Computed values

crystal  space group  method  result
Cs₃CaCd₂Br₉  P3̄m1  r2SCAN+rVV10  electron density-of-states effective mass 0.29 m_e; conduction band effective density of states N_c at 300 K 3.9e+18 cm^-3; gap to the next-higher conduction band 2.69 eV; m_h 1.9 m_e; hole density-of-states effective mass 6.9 m_e; N_v at 300 K 4.5e+20 cm^-3
SrAuScTe₃  Cmcm  r2SCAN+rVV10  electron density-of-states effective mass 1.2 m_e; conduction band effective density of states N_c at 300 K 3.5e+19 cm^-3; gap to the next-higher conduction band 0.00 eV; m_h 0.35 m_e; hole density-of-states effective mass 0.50 m_e; N_v at 300 K 8.9e+18 cm^-3
LiGaCr₄S₈  F4̄3m  r²SCAN  electron density-of-states effective mass 0.49 m_e; conduction band effective density of states N_c at 300 K 8.6e+18 cm^-3; spacing of the two lowest conduction bands in the spin channel of the CBM 0.44 eV; m_h 5.7 m_e; hole density-of-states effective mass 11 m_e; N_v at 300 K 9.4e+20 cm^-3
Rb3U2PuTe6  C2/m  r2SCAN+rVV10  electron density-of-states effective mass 6.9 m_e; conduction band effective density of states N_c at 300 K 4.6e+20 cm^-3; spacing of the two lowest conduction bands in the spin channel of the CBM 0.00 eV; hole density-of-states effective mass 14 m_e; N_v at 300 K 1.3e+21 cm^-3; VB1–VB2 splitting in the spin channel of the VBM 0.00 eV